DFT results

La10OSe14 (I41/acd)
functional: vdW-DF-cx
unit cell volume (200 atoms): 5212 Å³

YFe4Ge2 (P42/mnm)
functional: r2SCAN
unit cell volume: 212.7 Å³
number of formula units Z: 2
volume per atom: 15.19 Å³

cubic Mg2PtZn (Fm-3m, #225)
functional: WC
unit cell volume (Z = 4): 257.4 Å³
volume per atom: 16.09 Å³

cubic Ba4Se3S (Pm-3m, #221)
functional: PBEsol+D3
unit cell volume: 270.8 Å³
number of formula units Z: 1
volume per atom: 33.85 Å³